Q: What does DFT (r2SCAN) give for Pt4 Rh3 Ru1 [C2/m, #12]?
A: The real permittivity ε′ at 633 nm is -35 and the Im(ε) at 633 nm is 27.

Q: What does DFT (r2SCAN) give for As on C's site next to O on C's site in C [Fd-3m] (remark: As_C–O_C(0) has rearranged away from the named sites)?
A: The charge-state transition level (+/0) referenced to the VBM is 1.22 eV.

Q: What does DFT (r2SCAN) give for IrN2 [P21/c]?
A: The conduction-band effective mass is 1.48 mₑ.

Task: estimate the DFT (r2SCAN) result for Hf2Ru3Sb2 [R3m] (remark: signs depend on the cell's orientation).
Answer: e15 0.22 C m⁻², e22 0.27 C m⁻², e31 -0.15 C m⁻² and e33 0.02 C m⁻²

Q: What does DFT (r2SCAN) give for In1 Ir2 Mg8 [C2/m, #12]?
A: The average atomic basin volume of magnesium from Bader analysis is 8.5 Å³, the average atomic basin volume of iridium from Bader analysis is 54.7 Å³ and the average atomic basin volume of indium from Bader analysis is 53.5 Å³.

Q: What does DFT (r2SCAN) give for In1 Mn1 Ni6 [P4/mmm, #123]?
A: The Fermi-level density of states is 0.55 per eV per atom.

Q: What does hybrid DFT (HSE06) give for FrTlF2 [C2/m]?
A: The calculated minimum direct band gap is 4.77 eV, the calculated energy gap including spin-orbit interaction is 4.53 eV and the calculated direct band gap with SOC is 4.63 eV.

Q: What does r2SCAN+rVV10 give for Na2UO4 [Pbam]?
A: The volumetric mass density is 6.10 g/cc, the energy above the lowest-energy combination of other phases is -28 meV/atom and the cohesive energy of the solid is 5.64 eV/atom.
When Na2UO4 (orthorhombic, Fmmm) is measured, the density is 5.51 g/cm³.

Q: What does DFT (r2SCAN) give for La1 Pt2 Sn2 [P2₁/m, #11]?
A: The interband imaginary permittivity ε″ at 3 eV is 9.7 and the interband imaginary permittivity ε″ at 5 eV is 7.9.

Task: estimate the DFT (r2SCAN) result for BaNd2MnS5 [I4/mcm] (at 300 K).
Answer: lattice thermal conductivity κL in the a direction 1.3 W m-1 K-1, LTC along the b-axis 1.3 W m-1 K-1 and lattice thermal conductivity along [001] 1.2 W m-1 K-1

Task: estimate the r2SCAN+rVV10 result for monoclinic Ga₂O₃ (100) grown on orthorhombic BeSiN₂ (100).
Answer: ideal work of separation (W_sep) 1.76 J/m^2, smallest cross-interface atomic separation 1.69 Å and interface dipole -0.88 eV

Q: What does r2SCAN+rVV10 give for trigonal SiO₂ (101̄0) grown on trirutile-type Bi₂MgO₆ (101)?
A: The smallest cross-interface atomic separation is 1.58 Å.

Task: estimate the r2SCAN+rVV10 result for cubic NiMnSb (111) grown on rhombohedral InSe (0001) (remark: this method failed a lab check: work of separation).
Answer: ideal work of separation (W_sep) 1.64 J/m^2

Q: What does r2SCAN+rVV10 shifted to the HSE06 gap give for Na4 Po1 Se1 [P4/mmm, #123]?
A: The refractive index n (λ → ∞) is 2.07, the electronic dielectric constant is 4.30, the index of refraction at 589 nm is 2.28, the zero-frequency electronic birefringence Δn(0) is 0.013, the 589 nm birefringence is 0.012 and the direct optical absorption onset E_onset at 1 μm⁻¹ is 2.22 eV.

Task: estimate the r2SCAN shifted to the HSE06 gap result for TiIrZnAl [F-43m].
Answer: direct absorption coefficient at 589 nm 61 per μm and theoretical maximum power conversion efficiency of a 0.5 μm thick solar cell from direct absorption 12.1 %

Task: estimate the DFT (r2SCAN) result for Ti6Ni5Ga [P-1].
Answer: Fermi-level density of states 0.74 per eV per atom